r2SCAN meta-GGA gives MgAuSb in F-43m a reflectance (450 nm) of 46 %, a reflectance (550 nm) of 45 %, a reflectance (633 nm) of 41 % and a reflectance (650 nm) of 41 %. r2SCAN+U predicts that BaMnUO6 in P312 has a field gradient Vzz (Ba) of -11.3 ×10²¹ V/m², a field gradient's asymmetry (Ba) of 0.00, a quadrupole coupling size (Ba) of 64.7 MHz, a highest NQR line (Ba) of 32.3 MHz, a field gradient Vzz (Mn) of -0.57 ×10²¹ V/m² and a field gradient's asymmetry (Mn) of 0.00. r2SCAN+rVV10 with HSE06 band edges predicts that the SrMg2N2 (0001)/cubic CdSe (110) heterojunction has a valence offset (film less substrate) of 0.65 eV and a conduction offset (film less substrate) of 2.21 eV. r2SCAN meta-GGA gives PrTl in Pm-3m a phonon energy below which half of the resistivity at 77 K lies of 5.6 meV. the study of adsorption in BEEF-vdW (on RPBE's structures) predicts that the (10-11) surface of ScZn2 in P6/mmm (slab: large) has a spread of the adsorption energy of Cl over BEEF-vdW's ensemble of 0.19 eV, a spread of the adsorption energy of OH over BEEF-vdW's ensemble of 0.23 eV and a spread of the adsorption energy of Cl less that of OH over BEEF-vdW's ensemble of 0.09 eV. PET-OMat-S (machine-learned potential) gives Sc8SiC5 in I-4 a volume of 15.7 Å³/atom. DFT (PBEsol) gives Y3IrPd2Al3 in P-62m (remark: without LO-TO splitting) a highest zone-center phonon of 324 cm-1. r2SCAN with HSE06 band edges gives N on O's site in Ca3WO6 in R-3 (site 18f at 0.03 0.18 0.9) an emission width at 300 K (electron capture at charge 0) of 0.74 eV. r2SCAN + SOC predicts that p-type carriers in scheelite-type sodium perrhenate has a Seebeck coefficient at 600 K (doping 1e+18 per cm³) of 831 μV/K, a Seebeck coefficient at 600 K (doping 1e+19 per cm³) of 633 μV/K, a Seebeck coefficient at 600 K (doping 1e+20 per cm³) of 436 μV/K and a Seebeck coefficient at 600 K (doping 1e+21 per cm³) of 248 μV/K. r2SCAN meta-GGA predicts that VWP2 in Pmc21 has a states at the Fermi level per eV per atom of its element (V 3d) of 1.00, a states at the Fermi level per eV per atom of its element (W 5d) of 0.65 and a states at the Fermi level per eV per atom of its element (P 3p) of 0.086. r2SCAN meta-GGA predicts that Li6WN4 (lithium nitridotungstate) in P42/nmc (at 600 K) has a frequency below which heat is carried in 100 nm grains (50%) of 89 cm-1 and a frequency below which heat is carried in 100 nm grains (90%) of 392 cm-1. r2SCAN meta-GGA gives HfCu in P4/nmm (on the lattice of HfPd) a lowest optical phonon at the zone centre (negative if imaginary) of 106.4 cm⁻¹.